First-principles data

When aluminum oxyhydroxide in Pmn2_1, orthorhombic is calculated with DFT (r2SCAN), the largest coupling of a longitudinal thickness vibration is 10.4 %, the largest longitudinal piezoelectric strain coefficient is 5.6 pC/N, the largest longitudinal piezoelectric stress coefficient is 1.95 C/m², the largest transverse coefficient e31,f of a clamped film is 1.28 C/m², the largest longitudinal piezoelectric voltage coefficient is 55.6 mV m/N and the largest harvesting figure e31,f²/ε is 17.6 GPa. When mercury(II) hydroxide fluoride in Pmn2_1, orthorhombic is calculated with r2SCAN+rVV10, the largest coupling of a longitudinal thickness vibration is 0.8 %, the largest longitudinal piezoelectric strain coefficient is 9.0 pC/N, the largest longitudinal piezoelectric stress coefficient is 0.28 C/m², the largest transverse coefficient e31,f of a clamped film is 0.45 C/m², the largest longitudinal piezoelectric voltage coefficient is 67.7 mV m/N and the largest harvesting figure e31,f²/ε is 1.6 GPa. When magnesium zirconate in R3c, rhombohedral is calculated with DFT (r2SCAN), the largest coupling of a longitudinal thickness vibration is 0.8 %, the largest longitudinal piezoelectric strain coefficient is 4.1 pC/N, the largest longitudinal piezoelectric stress coefficient is 0.55 C/m², the largest transverse coefficient e31,f of a clamped film is 1.01 C/m², the largest longitudinal piezoelectric voltage coefficient is 24.4 mV m/N and the largest harvesting figure e31,f²/ε is 6.2 GPa. We ran DFT (r2SCAN) on sodium tetrachloroberyllate in Pc, monoclinic and found that its largest coupling of a longitudinal thickness vibration is 20.5 %, its largest longitudinal piezoelectric stress coefficient is 0.69 C/m², its largest transverse coefficient e31,f of a clamped film is 0.75 C/m², its largest harvesting figure e31,f²/ε is 5.7 GPa, its hydrostatic piezoelectric coefficient is 18.3 pC/N and its largest coupling of a shear thickness vibration is 36.7 %. We ran r2SCAN+rVV10 on CIPS (CIPS) and found that its largest coupling of a longitudinal thickness vibration is 5.2 %, its largest longitudinal piezoelectric strain coefficient is 11.3 pC/N, its largest longitudinal piezoelectric stress coefficient is 0.33 C/m², its largest transverse coefficient e31,f of a clamped film is 0.21 C/m², its largest longitudinal piezoelectric voltage coefficient is 179.3 mV m/N and its largest harvesting figure e31,f²/ε is 0.5 GPa. We ran DFT (r2SCAN) on Na4Al3Ti3O12Cl in P-43n, cubic and found that its largest coupling of a longitudinal thickness vibration is 0.6 %, its largest longitudinal piezoelectric strain coefficient is 3.0 pC/N, its largest longitudinal piezoelectric stress coefficient is 0.15 C/m², its largest transverse coefficient e31,f of a clamped film is 0.13 C/m², its largest longitudinal piezoelectric voltage coefficient is 61.3 mV m/N and its largest harvesting figure e31,f²/ε is 0.4 GPa. When K3Ag2Cl5 in Imm2 is calculated with r2SCAN+rVV10, the largest coupling of a longitudinal thickness vibration is 18.8 %, the largest longitudinal piezoelectric stress coefficient is 0.83 C/m² and the hydrostatic piezoelectric coefficient is 16.2 pC/N. We ran DFT (r2SCAN) on Pm3AgSnS7 in P6_3, hexagonal and found that its largest coupling of a longitudinal thickness vibration is 21.3 %, its largest longitudinal piezoelectric stress coefficient is 1.51 C/m², its largest transverse coefficient e31,f of a clamped film is 1.73 C/m², its largest harvesting figure e31,f²/ε is 15.2 GPa, its hydrostatic piezoelectric coefficient is 18.6 pC/N and its largest coupling of a shear thickness vibration is 25.0 %. We ran DFT (r2SCAN) on K4Nb3SbO12 in R3m, rhombohedral and found that its largest coupling of a longitudinal thickness vibration is 19.0 %, its largest longitudinal piezoelectric strain coefficient is 20.4 pC/N, its largest longitudinal piezoelectric stress coefficient is 4.62 C/m², its largest transverse coefficient e31,f of a clamped film is 2.60 C/m², its largest longitudinal piezoelectric voltage coefficient is 48.0 mV m/N and its largest harvesting figure e31,f²/ε is 15.8 GPa. We ran r2SCAN+rVV10 on thallium metaphosphate in P-42_1c, tetragonal and found that its largest coupling of a longitudinal thickness vibration is 0.1 %, its largest longitudinal piezoelectric stress coefficient is 0.09 C/m², its largest transverse coefficient e31,f of a clamped film is 0.18 C/m², its largest harvesting figure e31,f²/ε is 0.2 GPa and its hydrostatic piezoelectric coefficient is 0.0 pC/N. We ran DFT (r2SCAN) on AcBiNb2O8 in C2 and found that its largest coupling of a longitudinal thickness vibration is 29.4 %, its largest longitudinal piezoelectric stress coefficient is 4.56 C/m², its hydrostatic piezoelectric coefficient is 12.3 pC/N, its least principal strain coefficient in a field along the polar axis is -25.8 pC/N and its largest coupling of a shear thickness vibration is 86.0 %. When sodium thioarsenate in Pmn2_1, orthorhombic is calculated with DFT (r2SCAN), the largest coupling of a longitudinal thickness vibration is 10.5 %, the largest longitudinal piezoelectric strain coefficient is 44.2 pC/N, the largest longitudinal piezoelectric stress coefficient is 0.41 C/m², the largest transverse coefficient e31,f of a clamped film is 0.52 C/m², the largest longitudinal piezoelectric voltage coefficient is 572.8 mV m/N and the largest harvesting figure e31,f²/ε is 4.9 GPa.